Simulation summary

formula & symmetry & system & theory & result \\
\hline
InSb0.3125As0.6875/Al0.1875In0.8125As heterojunction, strained to GaSb (001) & - & - & HSE06 + spin-orbit coupling & calculated second layer's gap 0.548 eV \\
TlSbBr4 & C2/c & - & r2SCAN+rVV10 shifted to the HSE06 gap & refractive index at long wavelengths 2.24; electronic permittivity 5.02; refractive index at 589 nm 2.38; birefringence at long wavelengths 0.217; birefringence at 589 nm 0.284; Abbe number 12 \\
Cs4RhO4 & C2/m & - & DFT (LDA) & largest spin moment on one atom 1.448 μB \\
C2H12Ga2N2 & P21/c & at 2 GPa & r2SCAN+D3(BJ) & lowest optical phonon at the zone centre (negative if imaginary) 45.36 cm⁻¹ \\